Crystal & Space group & System & Functional & Result \\
\hline
LaCo$_{2}$Si$_{2}$ & #139 & on the lattice of LaOs2Si2 & WC & density of states within about 0.2 eV of the Fermi level 0.763 states/eV per atom; spin polarisation near the Fermi level 22.77 %; largest spin moment on one atom 0.554 μB \\
NiZn$_{3}$ & #139 & - & r2SCAN+rVV10 & density of states within about 0.2 eV of the Fermi level 0.268 states/eV per atom; mean Fermi velocity 8.272 10⁵ m/s \\
Sc$_{2}$SbSe & #166 & - & DFT (r2SCAN) & density of states within about 0.2 eV of the Fermi level 0.477 states/eV per atom; mean Fermi velocity 4.991 10⁵ m/s; shear modulus (Hill average) 47.28 GPa; Young's modulus (Hill average) 117.5 GPa; elastic constant C11 132.3 GPa; elastic constant C12 38.18 GPa \\
AgInSb & #69 & - & DFT-LDA & density of states within about 0.2 eV of the Fermi level 0.426 states/eV per atom \\
ScIrPdIn & #119 & - & LDA (VWN) & density of states within about 0.2 eV of the Fermi level 0.448 states/eV per atom; mean Fermi velocity 5.382 10⁵ m/s \\
SnCoGe & #216 & - & r2SCAN+rVV10 & density of states within about 0.2 eV of the Fermi level 0.510 states/eV per atom; mean Fermi velocity 5.896 10⁵ m/s \\
Sr$_{2}$HfPt$_{4}$Ga$_{3}$ & #115 & - & PBEsol+SOC & density of states within about 0.2 eV of the Fermi level 0.510 states/eV per atom \\
BaMgAg$_{2}$In$_{2}$ & #164 & - & DFT (PBEsol) & density of states within about 0.2 eV of the Fermi level 0.518 states/eV per atom; Drude plasma energy (mean over directions) 4.644 eV; Drude plasma energy (in the basal plane) 5.458 eV; Drude plasma energy (along c) 2.261 eV; resistivity times mean free path, ρλ (mean over directions) 16.06 10⁻¹⁶ Ω m²; resistivity times mean free path, ρλ (in the basal plane) 12.04 10⁻¹⁶ Ω m² \\